{"compound": "BaPd(SO4)2", "space_group": "C2/m", "method": "r2SCAN meta-GGA", "distance to the convex hull [meV atom⁻¹]": 25, "cohesive energy per atom [eV/atom]": 4.63, "mass density [g/cc]": 3.84}
{"compound": "Rb2PdBrCl3", "space_group": "Amm2", "method": "r2SCAN+rVV10", "distance to the convex hull [meV atom⁻¹]": 1, "cohesive energy per atom [eV/atom]": 3.23, "mass density [g/cc]": 3.40}
{"compound": "KSr3RhO6", "space_group": "R-3c", "method": "r2SCAN meta-GGA", "distance to the convex hull [meV atom⁻¹]": 0.0, "cohesive energy per atom [eV/atom]": 4.81, "mass density [g/cc]": 5.12}
{"compound": "RbTmBeS3", "space_group": "Cmcm, #63", "method": "r2SCAN meta-GGA", "remark": "4f levels left out", "distance to the convex hull [meV atom⁻¹]": 22, "mass density [g/cc]": 4.14}
{"compound": "TlYV2O8", "space_group": "I-4m2, #119", "method": "r2SCAN meta-GGA", "distance to the convex hull [meV atom⁻¹]": 32, "cohesive energy per atom [eV/atom]": 5.71, "mass density [g/cc]": 5.48, "E_form (SOC) [eV/atom]": -2.506}
{"compound": "C16H20MnN2O18", "space_group": "P-1, #2", "method": "r2SCAN+U+rVV10", "distance to the convex hull [meV atom⁻¹]": 239, "mass density [g/cc]": 1.86}
{"compound": "LaMoN3", "space_group": "Pm, #6", "method": "r2SCAN meta-GGA", "distance to the convex hull [meV atom⁻¹]": 12, "cohesive energy per atom [eV/atom]": 5.87, "mass density [g/cc]": 6.81}
{"compound": "Tl2PuCl6", "space_group": "C2/m, #12", "method": "r2SCAN+U", "distance to the convex hull [meV atom⁻¹]": 6, "mass density [g/cc]": 5.16}
{"compound": "C24H22CuN4O8", "space_group": "P-1, #2", "method": "r2SCAN+rVV10", "distance to the convex hull [meV atom⁻¹]": 179, "cohesive energy per atom [eV/atom]": 5.11, "mass density [g/cc]": 1.65}
{"compound": "K2VF5·H2O", "space_group": "C2/c, #15", "method": "r2SCAN+U", "distance to the convex hull [meV atom⁻¹]": 0.0, "mass density [g/cc]": 2.69}
{"compound": "K2S3O6", "space_group": "Pnma, #62", "measured": "density 2.304 g/cm³ (orthorhombic)", "method": "r2SCAN meta-GGA", "distance to the convex hull [meV atom⁻¹]": 41, "cohesive energy per atom [eV/atom]": 4.11, "mass density [g/cc]": 2.34}
{"compound": "Ca2MnAs2", "space_group": "Ibam, #72", "method": "r2SCAN meta-GGA", "distance to the convex hull [meV atom⁻¹]": 0.0, "cohesive energy per atom [eV/atom]": 3.80, "mass density [g/cc]": 3.94}
{"compound": "CsCeMnTe3", "space_group": "Cmcm", "method": "r2SCAN+rVV10", "distance to the convex hull [meV atom⁻¹]": 0.0, "cohesive energy per atom [eV/atom]": 4.02, "mass density [g/cc]": 5.14, "E_form (SOC) [eV/atom]": -1.325}
{"compound": "Ca4SnP", "space_group": "P4/mmm, #123", "method": "r2SCAN meta-GGA", "distance to the convex hull [meV atom⁻¹]": 64, "cohesive energy per atom [eV/atom]": 3.38, "mass density [g/cc]": 2.78, "E_form (SOC) [eV/atom]": -0.883}
{"compound": "K2OsO4", "space_group": "C2/m", "method": "r2SCAN meta-GGA", "distance to the convex hull [meV atom⁻¹]": 64, "cohesive energy per atom [eV/atom]": 4.54, "mass density [g/cc]": 4.35, "E_form (SOC) [eV/atom]": -1.511}
{"compound": "EuPSe3", "space_group": "P2_1/c, #14", "method": "r2SCAN+rVV10", "distance to the convex hull [meV atom⁻¹]": 0.0, "cohesive energy per atom [eV/atom]": 3.92, "mass density [g/cc]": 5.41}
{"compound": "Y2(CN2)3", "space_group": "R-3c", "method": "r2SCAN meta-GGA", "distance to the convex hull [meV atom⁻¹]": 7, "cohesive energy per atom [eV/atom]": 6.37, "mass density [g/cc]": 2.77}
{"compound": "MgTiF6", "space_group": "Fm-3m", "method": "r2SCAN meta-GGA", "distance to the convex hull [meV atom⁻¹]": 0.0, "cohesive energy per atom [eV/atom]": 5.22, "mass density [g/cc]": 2.72}
{"compound": "Cu3Mo2O8(OH)2", "space_group": "P2_1/c, #14", "measured": "density 4.26 g/cm³ (lindgrenite, single crystal, measured specific gravity)", "method": "r2SCAN meta-GGA", "distance to the convex hull [meV atom⁻¹]": 0.0, "cohesive energy per atom [eV/atom]": 4.74, "mass density [g/cc]": 4.33}
{"compound": "MgPuO4", "space_group": "P2_1/c, #14", "method": "r2SCAN meta-GGA", "distance to the convex hull [meV atom⁻¹]": 20, "cohesive energy per atom [eV/atom]": 5.48, "mass density [g/cc]": 7.19, "E_form (SOC) [eV/atom]": -2.849}
{"compound": "Ba4CePd3O12", "space_group": "C2/m, #12", "method": "r2SCAN meta-GGA", "distance to the convex hull [meV atom⁻¹]": 0.0, "cohesive energy per atom [eV/atom]": 5.05, "mass density [g/cc]": 6.68}
{"compound": "Lu(IO3)F2", "space_group": "C2, #5", "method": "r2SCAN meta-GGA", "distance to the convex hull [meV atom⁻¹]": 3, "cohesive energy per atom [eV/atom]": 4.58, "mass density [g/cc]": 7.03, "E_form (SOC) [eV/atom]": -2.299}
{"compound": "Cu2HfSe3", "space_group": "C2/m", "method": "r2SCAN meta-GGA", "distance to the convex hull [meV atom⁻¹]": 0.0, "cohesive energy per atom [eV/atom]": 4.48, "mass density [g/cc]": 7.18, "E_form (SOC) [eV/atom]": -0.855}
{"compound": "Tl5PSe4Br2", "space_group": "Amm2", "method": "r2SCAN+rVV10", "distance to the convex hull [meV atom⁻¹]": 44, "cohesive energy per atom [eV/atom]": 2.97, "mass density [g/cc]": 6.66, "E_form (SOC) [eV/atom]": -0.481}